Simulation summary

1. Sr2Co2O5 [Cmcm]: r2SCAN+U cell volume (Z = 4) 468.4 Å³